First-principles data

Within DFT (PBEsol), Ga5AlAs6 in P3m1 is found to have a unit-cell volume of 276.3 Å³, a number of formula units Z of 1 and a volume per atom of 23.02 Å³.

Within MACE-MPA-0 (machine-learned potential), wurtzite germanium carbide in P63mc is found to have a unit-cell volume (4 atoms) of 49.68 Å³.

Within PET-OMAD-S+D3(BJ) (machine-learned potential), monoclinic hafnium zirconium sulfide HfZrS4 in P2/m is found to have a unit-cell volume of 247.1 Å³, a number of formula units Z of 2 and a volume per atom of 20.59 Å³.

Within hybrid DFT (HSE06), B19 TiAu martensite (remark: doubtful) is found to have a unit-cell volume of 67.70 Å³, a number of atoms in the cell of 4 and a volume per atom of 16.92 Å³.

Within rev-vdW-DF2, trigonal SbBAs2 in P-3m1 is found to have a unit-cell volume of 156.4 Å³ and a number of formula units Z of 2.

ceria (CeO2) in Fm-3m was studied in DFT (PBE), where its unit-cell volume equals 164.3 Å³, its number of formula units Z equals 4 and its volume per atom equals 13.69 Å³.

tetragonal Ti-Au-Al-In compound Ti2Au2AlIn in P-4m2 was studied in DFT (r2SCAN), where its unit-cell volume equals 117.9 Å³ and its number of formula units Z equals 1.

ZnGa2Te2Se2 in P1 was studied in r²SCAN+rVV10, where its unit-cell volume equals 188.2 Å³, its number of formula units Z equals 1 and its volume per atom equals 26.88 Å³.

Within DFT (PBEsol), tetragonal Co-Pd-Pt compound Co2PdPt in P4/mmm is found to have a unit-cell volume (4 atoms) of 51.26 Å³.

tetragonal Li-Ca compound Li2Ca3 in I4/mmm was studied in DFT (r2SCAN), where its unit-cell volume equals 347.7 Å³, its number of atoms in the cell equals 10 and its volume per atom equals 34.77 Å³.

Within DFT (PBEsol), trigonal ordered Cd0.5Zn0.5O in P3m1 is found to have a unit-cell volume of 55.21 Å³, a number of atoms in the cell of 4 and a volume per atom of 13.80 Å³.

Within DFT (r2SCAN), tetragonal yttrium palladium borocarbide (YPd2B2C) in I4/mmm is found to have a unit-cell volume of 151.9 Å³ and a number of formula units Z of 2.